## GdTiO3 (Pnma)
r²SCAN+U results
cell volume: 237.2 Å³
number of atoms in the cell: 20
volume per atom: 11.86 Å³

## ordered W₀.₅Mo₀.₅O₃ (Imma)
vdW-DF-cx results
cell volume: 451.0 Å³
number of atoms in the cell: 32
volume per atom: 14.09 Å³

## CsLiSeO₄ (F4̄3m)
DFT-r2SCAN results
cell volume (Z = 4): 538.6 Å³

## tellurium (Te) (C2)
rVV10 results
cell volume (6 atoms): 213.3 Å³
volume per atom: 35.55 Å³

## ordered Hf₀.₇₅Ti₀.₂₅S₂ (I4̄2m)
PET-OMAD-S (machine-learned potential) results
cell volume (24 atoms): 469.6 Å³

## NaAgPb₂ (Cmcm)
DFT-r2SCAN results
cell volume (16 atoms): 434.9 Å³
volume per atom: 27.18 Å³

## ordered Sn₀.₂₅Si₀.₇₅ (P3m1)
DFT-PBEsol results
cell volume (4 atoms): 92.85 Å³

## Ga4BP5 (I-4m2)
GFN1-xTB (tight binding) results
cell volume (20 atoms): 406.4 Å³